DFT results

YRuB₂ (space group Pnma); r2SCAN meta-GGA; energy above the ground-state hull: 2 meV atom⁻¹; cohesive energy (E_coh): 6.35 eV per atom; density of states at the Fermi energy: 0.63 per eV per atom; bare electronic specific heat coefficient γ: 5.96 mJ/(mol K²); calculated density: 7.06 g cm⁻³
Nb6P2N (space group C2/m); r2SCAN meta-GGA; energy above the ground-state hull: 67 meV atom⁻¹; cohesive energy (E_coh): 6.48 eV per atom; density of states at the Fermi energy: 0.46 per eV per atom; bare electronic specific heat coefficient γ: 9.72 mJ/(mol K²); calculated density: 7.77 g cm⁻³
Sr₂ZnAl₂ (space group Immm); r2SCAN meta-GGA; energy above the ground-state hull: 71 meV atom⁻¹; cohesive energy (E_coh): 2.66 eV per atom; density of states at the Fermi energy: 0.46 per eV per atom; bare electronic specific heat coefficient γ: 5.45 mJ/(mol K²); calculated density: 3.62 g cm⁻³
Sc₃Cu₈Ag (space group P3m1); r2SCAN meta-GGA; energy above the ground-state hull: 9 meV atom⁻¹; cohesive energy (E_coh): 4.06 eV per atom; density of states at the Fermi energy: 0.68 per eV per atom; bare electronic specific heat coefficient γ: 19.2 mJ/(mol K²); calculated density: 7.26 g cm⁻³